- Bi6N8O32RhTh (space group Cm): r²SCAN+rVV10 unit cell volume (96 atoms) 1224 Å³
- CuNb2Ru (space group P4/mmm): vdW-DF2 unit cell volume (Z = 1) 67.11 Å³
- Mn4TaTi (space group F-43m): SevenNet-0 (machine-learned potential) cell volume (Z = 4) 312.0 Å³
- Be4O5Sr (space group C2): HSEsol cell volume V (60 atoms) 561.6 Å³
- PdAgAuIn (space group F-43m): DFT (r2SCAN) unit-cell volume 279.2 Å³, number of atoms in the cell 16, volume per atom 17.45 Å³
- Ca2CdO3 (space group P-3m1): r²SCAN+D4 cell volume (Z = 1) 80.23 Å³
- Cd3Mg3SeTe5 (space group Cm): PET-OMat-S (machine-learned potential) unit cell volume 821.4 Å³, number of formula units Z 2
- Bi5Hf4Sb3 (space group Fmm2): OFR2 unit cell volume 1212 Å³, number of atoms in the cell 48, volume per atom 25.24 Å³
- Ni5SbTe2 (space group I4/mmm): r²SCAN+rVV10 unit cell volume 270.2 Å³, number of formula units Z 2
- Mo6PdRh (space group Pm-3): optB88-vdW unit-cell volume 124.3 Å³, number of atoms in the cell 8, volume per atom 15.53 Å³
- scandium aluminate (space group R32): DFT-PBEsol cell volume V (hexagonal axes, 30 atoms) 301.8 Å³
- KRbSe3 (space group Cmc21): r²SCAN+rVV10 unit cell volume 627.0 Å³, number of atoms in the cell 20
- B5GaN4P2 (space group P3m1): DFT (LDA) volume of the conventional unit cell 125.4 Å³, number of formula units Z 1
- lithium bismuthate (space group R-3): SevenNet-0+D3(BJ) (machine-learned potential) unit-cell volume (hexagonal axes) 374.5 Å³, number of atoms in the cell 30
- silver aluminium selenide (space group P-4m2): DFT (r2SCAN) volume of the unit cell (4 atoms) 98.16 Å³
- NPt3 (space group P6322): DFT (r2SCAN) volume of the conventional unit cell 110.1 Å³, number of atoms in the cell 8
- Au3Li (space group Pm-3m): DFT-PBEsol (remark: doubtful) unit-cell volume (Z = 1) 63.21 Å³
- Sc6Ni13Pt3Si7 (space group R3m): DFT (r2SCAN) volume of the conventional unit cell (hexagonal axes, 87 atoms) 1143 Å³, volume per atom 13.14 Å³
- GeSiTe2 (space group R3m): DFT (r2SCAN) unit cell volume (hexagonal axes) 321.6 Å³, number of formula units Z 3
- wolframite InTaO4 (space group P2/c): DFT (r2SCAN) unit cell volume 145.1 Å³, number of atoms in the cell 12
- AsHgInSe (space group R3m): DFT-PBEsol volume of the unit cell (hexagonal axes, Z = 3) 343.3 Å³
- sinhalite (AlBMgO4): DFT (r2SCAN) volume of the unit cell 249.5 Å³, number of atoms in the cell 28
- tungsten(VI) oxide (space group R-3c): DFT-PBEsol unit-cell volume (hexagonal axes, 24 atoms) 330.3 Å³
- SrGe2Sb2 (space group R-3m): DFT-PBEsol conventional cell volume (hexagonal axes, 15 atoms) 411.0 Å³